Ba2CuTaS6 (P-3m1) / r²SCAN / modulus of the copper nuclear quadrupole coupling e²Qq/h: 2.86 MHz / highest zero-field quadrupole resonance frequency of the Cu nuclei: 1.43 MHz / V_zz(Ta): -7.53 ×10²¹ V/m² / EFG asymmetry parameter η at the Ta site: 0.04 / modulus of the tantalum nuclear quadrupole coupling e²Qq/h: 577 MHz / highest zero-field quadrupole resonance frequency of the Ta nuclei: 124 MHz
Ba2NiBi5 (I4mm) / r2SCAN+rVV10 / modulus of the nickel nuclear quadrupole coupling e²Qq/h: 8.19 MHz / highest zero-field quadrupole resonance frequency of the Ni nuclei: 4.10 MHz
ordered SrSn1.5Ge0.5 (Imm2) / r²SCAN / modulus of the germanium nuclear quadrupole coupling e²Qq/h: 36.7 MHz / highest zero-field quadrupole resonance frequency of the Ge nuclei: 6.04 MHz
NaAgZrCl6 (P-31c) / r2SCAN+rVV10 / modulus of the chlorine nuclear quadrupole coupling e²Qq/h: 11.3 MHz / highest zero-field quadrupole resonance frequency of the Cl nuclei: 6.18 MHz
RbAsF6 (R-3) / r²SCAN / modulus of the arsenic nuclear quadrupole coupling e²Qq/h: 2.77 MHz / highest zero-field quadrupole resonance frequency of the As nuclei: 1.39 MHz / V_zz(F): 19.6 ×10²¹ V/m² / EFG asymmetry parameter η at the F site: 0.07
KLaPuBr6 (P-31c) / r2SCAN+U / modulus of the lanthanum nuclear quadrupole coupling e²Qq/h: 6.64 MHz / highest zero-field quadrupole resonance frequency of the La nuclei: 1.42 MHz / V_zz(Br): -6.92 ×10²¹ V/m² / EFG asymmetry parameter η at the Br site: 0.15 / modulus of the bromine nuclear quadrupole coupling e²Qq/h: 51.6 MHz / highest zero-field quadrupole resonance frequency of the Br nuclei: 25.9 MHz
needle-like SrHfSe3 (Pnma) / r2SCAN+rVV10 / modulus of the hafnium nuclear quadrupole coupling e²Qq/h: 385 MHz / highest zero-field quadrupole resonance frequency of the Hf nuclei: 82.1 MHz
ordered BaHf0.5Ti0.5O3 (P4mm) / r²SCAN / modulus of the hafnium nuclear quadrupole coupling e²Qq/h: 143 MHz / highest zero-field quadrupole resonance frequency of the Hf nuclei: 30.6 MHz / V_zz(Ti): 2.98 ×10²¹ V/m² / EFG asymmetry parameter η at the Ti site: 0.00 / modulus of the titanium nuclear quadrupole coupling e²Qq/h: 17.8 MHz / highest zero-field quadrupole resonance frequency of the Ti nuclei: 3.82 MHz
LaAuGa2 (Cmcm) / r²SCAN / modulus of the gallium nuclear quadrupole coupling e²Qq/h: 5.63 MHz / highest zero-field quadrupole resonance frequency of the Ga nuclei: 2.82 MHz
La2MgCoTe (P4/mmm) / r2SCAN+rVV10 / modulus of the magnesium nuclear quadrupole coupling e²Qq/h: 28.5 MHz / highest zero-field quadrupole resonance frequency of the Mg nuclei: 8.54 MHz / V_zz(Co): -15.4 ×10²¹ V/m² / EFG asymmetry parameter η at the Co site: 0.00 / modulus of the cobalt nuclear quadrupole coupling e²Qq/h: 156 MHz / highest zero-field quadrupole resonance frequency of the Co nuclei: 33.5 MHz
KCu2TaS4 (Ama2) / r²SCAN / modulus of the tantalum nuclear quadrupole coupling e²Qq/h: 838 MHz / highest zero-field quadrupole resonance frequency of the Ta nuclei: 179 MHz
K3LaBi2S6 (C2/m) / r2SCAN+rVV10 / modulus of the bismuth nuclear quadrupole coupling e²Qq/h: 8.25 MHz / highest zero-field quadrupole resonance frequency of the Bi nuclei: 1.37 MHz
HfAu6Zn6 (P6/mmm) / r²SCAN / modulus of the zinc nuclear quadrupole coupling e²Qq/h: 5.98 MHz / highest zero-field quadrupole resonance frequency of the Zn nuclei: 1.76 MHz
MgNi2Ge (Cmcm) / r²SCAN / modulus of the nickel nuclear quadrupole coupling e²Qq/h: 5.21 MHz / highest zero-field quadrupole resonance frequency of the Ni nuclei: 2.69 MHz / V_zz(Ge): -7.20 ×10²¹ V/m² / EFG asymmetry parameter η at the Ge site: 0.71 / modulus of the germanium nuclear quadrupole coupling e²Qq/h: 34.1 MHz / highest zero-field quadrupole resonance frequency of the Ge nuclei: 5.45 MHz
TaRh3Zn2 (P4/mmm) / r²SCAN / modulus of the zinc nuclear quadrupole coupling e²Qq/h: 1.01 MHz / highest zero-field quadrupole resonance frequency of the Zn nuclei: 0.303 MHz
AuOCl (R-3) / r²SCAN / modulus of the chlorine nuclear quadrupole coupling e²Qq/h: 60.7 MHz / highest zero-field quadrupole resonance frequency of the Cl nuclei: 30.4 MHz
Sr2Pd4In3Ga (P-4m2) / r²SCAN / modulus of the gallium nuclear quadrupole coupling e²Qq/h: 12.3 MHz / highest zero-field quadrupole resonance frequency of the Ga nuclei: 6.14 MHz
K2Li2PdO4 (C2/m) / r²SCAN / modulus of the lithium nuclear quadrupole coupling e²Qq/h: 0.201 MHz / highest zero-field quadrupole resonance frequency of the Li nuclei: 0.101 MHz
CsKTlCl3 (P21/m) / r2SCAN+rVV10 / modulus of the potassium nuclear quadrupole coupling e²Qq/h: 1.75 MHz / highest zero-field quadrupole resonance frequency of the K nuclei: 0.900 MHz / V_zz(Tl): 8.05 ×10²¹ V/m² / EFG asymmetry parameter η at the Tl site: 0.59
ZnInAlS4 (I-4) / r²SCAN / modulus of the indium nuclear quadrupole coupling e²Qq/h: 28.0 MHz / highest zero-field quadrupole resonance frequency of the In nuclei: 4.66 MHz / V_zz(Al): 0.164 ×10²¹ V/m² / EFG asymmetry parameter η at the Al site: 0.00 / modulus of the aluminum nuclear quadrupole coupling e²Qq/h: 0.581 MHz / highest zero-field quadrupole resonance frequency of the Al nuclei: 0.174 MHz
BaMgZn4Al2 (R-3m) / r²SCAN / modulus of the magnesium nuclear quadrupole coupling e²Qq/h: 3.23 MHz / highest zero-field quadrupole resonance frequency of the Mg nuclei: 0.968 MHz / V_zz(Al): 1.81 ×10²¹ V/m² / EFG asymmetry parameter η at the Al site: 0.00 / modulus of the aluminum nuclear quadrupole coupling e²Qq/h: 6.40 MHz / highest zero-field quadrupole resonance frequency of the Al nuclei: 1.92 MHz
RbLaO2 (P63/mmc) / r²SCAN / modulus of the lanthanum nuclear quadrupole coupling e²Qq/h: 95.5 MHz / highest zero-field quadrupole resonance frequency of the La nuclei: 20.5 MHz / V_zz(O): 1.04 ×10²¹ V/m² / EFG asymmetry parameter η at the O site: 0.00 / modulus of the oxygen nuclear quadrupole coupling e²Qq/h: 0.642 MHz / highest zero-field quadrupole resonance frequency of the O nuclei: 0.193 MHz
MnNiAs4 (P2/m) / r²SCAN / modulus of the nickel nuclear quadrupole coupling e²Qq/h: 4.17 MHz / highest zero-field quadrupole resonance frequency of the Ni nuclei: 2.20 MHz
ScTiZnAl (I-4m2) / r²SCAN / modulus of the titanium nuclear quadrupole coupling e²Qq/h: 10.9 MHz / highest zero-field quadrupole resonance frequency of the Ti nuclei: 2.34 MHz / V_zz(Zn): -2.74 ×10²¹ V/m² / EFG asymmetry parameter η at the Zn site: 0.07 / modulus of the zinc nuclear quadrupole coupling e²Qq/h: 8.10 MHz / highest zero-field quadrupole resonance frequency of the Zn nuclei: 2.43 MHz